First-principles data

Compound  Space group  Method  Result
Cu3Ga2Cr12Se24  I-4m2  r²SCAN  magnetic polarization J 0.46 T; spin polarisation at the Fermi level 68 %
PdCo$_2$Hf  No. 123  r²SCAN  magnetic polarization J 0.38 T; spin polarisation at the Fermi level -89 %
Mg$_2$CuF$_6$  No. 64  r²SCAN  magnetic polarization J 0.12 T
Ba2CaMg  Imm2  r²SCAN  magnetic polarization J 0.034 T; spin polarisation at the Fermi level 17 %
WTaTi$_2$  No. 74  r²SCAN  magnetic polarization J 0.24 T; spin polarisation at the Fermi level 8 %
Ag2NiMnO4  P2/c  r²SCAN+U  magnetic polarization J 0.00 T; energy gain of the FM state over the most stable alternative spin configuration -13 meV per magnetic atom
GaNi$_{14}$P  No. 123  r²SCAN  magnetic polarization J 0.55 T; spin polarisation at the Fermi level -73 %
CrTlAsO$_6$  No. 5  r²SCAN  magnetic polarization J 0.23 T